Calculated properties

| compound | space group | functional | result |
|---|---|---|---|
| BaAg2Al5 | Immm | r2SCAN | distance between the nearest silver and aluminum atoms 2.51 angstrom; distance between the nearest barium and silver atoms 3.40 angstrom |
| Ca2N | #166 | r²SCAN+rVV10 | distance between the nearest calcium and nitrogen atoms 2.41 angstrom |
| BiRhO3 | R3c | r2SCAN | distance between the nearest rhodium and oxygen atoms 2.05 angstrom; distance between the nearest bismuth and oxygen atoms 2.37 angstrom |
| MgIn2Se4 | #2 | r²SCAN+rVV10 | distance between the nearest magnesium and selenium atoms 2.53 angstrom; distance between the nearest indium and selenium atoms 2.55 angstrom |
| Pd7In | Fm-3m | r2SCAN | distance between the nearest palladium and indium atoms 2.79 angstrom; minimum Pd–Pd interatomic distance 2.79 angstrom |
| InVF6 | #225 | r²SCAN+U | distance between the nearest vanadium and fluorine atoms 1.94 angstrom; distance between the nearest indium and fluorine atoms 2.07 angstrom |
| RhCu3 | #221 | r2SCAN | distance between the nearest rhodium and copper atoms 2.58 angstrom |
| C18H22Cl4N10O3Re2 | #12 | r²SCAN+rVV10 | distance between the nearest carbon and hydrogen atoms 1.07 angstrom; distance between the nearest carbon and nitrogen atoms 1.15 angstrom; distance between the nearest rhenium and oxygen atoms 1.70 angstrom; distance between the nearest rhenium and chlorine atoms 2.41 angstrom |